Computed values

With HSE06, we obtain for CdThBr6 (R-3) a calculated least direct gap of 4.14 eV, a calculated band gap with spin-orbit coupling of 4.02 eV and a calculated least direct gap with spin-orbit coupling of 4.08 eV.
With HSE06, we obtain for LiClO4 (Pnma, no. 62) a calculated least direct gap of 8.39 eV and a calculated band gap with spin-orbit coupling of 8.35 eV.
As measured, GaSb0.25As0.75 (alloy, F-43m) has a band gap of 1.08 eV (film, 300 K, photoemission). With GW (G0W0 from r2SCAN), we obtain for ordered GaSb0.25As0.75 (P-43m, no. 215) a calculated least direct gap of 0.90 eV, a quasiparticle weight at valence top of 0.76, a quasiparticle weight at conduction bottom of 0.77, a calculated band gap with spin-orbit coupling of 0.76 eV and a calculated least direct gap with spin-orbit coupling of 0.76 eV.
Calculations on Cd6FeO8 (I4/mmm, no. 139) with HSE06 yield a calculated least direct gap of 1.38 eV.
Calculations on morinite (NaCa2Al2(PO4)2(OH)F4·2H2O) with HSE06 yield a calculated least direct gap of 7.60 eV and a calculated band gap with spin-orbit coupling of 7.60 eV.
Calculations on Cs2BaCeF8 (I-4m2, no. 119) with HSE06 yield a calculated least direct gap of 4.56 eV, a calculated band gap with spin-orbit coupling of 4.35 eV and a calculated least direct gap with spin-orbit coupling of 4.35 eV.
With HSE06, we obtain for FrK3S2 (Pmc2_1, no. 26) a calculated least direct gap of 3.16 eV, a calculated band gap with spin-orbit coupling of 3.05 eV and a calculated least direct gap with spin-orbit coupling of 3.12 eV.
With HSE06, we obtain for K2WO4 (C2/m, no. 12) a calculated least direct gap of 6.40 eV, a calculated band gap with spin-orbit coupling of 6.20 eV and a calculated least direct gap with spin-orbit coupling of 6.40 eV.
With HSE06, we obtain for Cs2WBr2F4 (I4/mmm, no. 139) a calculated least direct gap of 2.47 eV.
With HSE06, we obtain for LiBaB9O15 (R3c, no. 161) a calculated least direct gap of 7.45 eV and a calculated band gap with spin-orbit coupling of 7.45 eV.
Calculations on CuAu-ordered GaAlAs2 (P-4m2) with r2SCAN yield a calculated least direct gap of 1.55 eV.
With HSE06, we obtain for Ba3U2P2O5 (I4/mmm, no. 139) a calculated least direct gap of 1.54 eV.